In₂HfF₆ (P3̄m1, #164)
functional: r2SCAN meta-GGA
nearest neighbours (Hf–F): 2.00 Å
nearest neighbours (In–F): 2.30 Å

Ca3Bi3As2PS3 (Cm)
functional: HSE06 hybrid DFT
volume: 25.4 Å³ per atom

Ba3AsN (P63/mmc)
functional: r2SCAN + spin-orbit coupling
remark: The undoped crystal's own electrons and holes change the coefficient by 10 μV/K or more up to 10¹⁸ per cm³ at 900 K, and the second set's often at heavier doping and lower temperature too. Those values hang on the gap, and on giving electrons and holes the same relaxation time. r2SCAN usually makes a gap too narrow. HSE06 gives these bands a gap of 1.40 eV
undoped conductivity over relaxation time (a, 600 K): 0.00014 ×10¹⁸ per Ω m s
undoped conductivity over relaxation time (a, 900 K): 0.0085 ×10¹⁸ per Ω m s
undoped conductivity over relaxation time (c, 600 K): 0.00014 ×10¹⁸ per Ω m s
undoped conductivity over relaxation time (c, 900 K): 0.0068 ×10¹⁸ per Ω m s

C₁₉H₁₈O (Cc, #9)
functional: r2SCAN+rVV10
formation energy: -0.02 eV per atom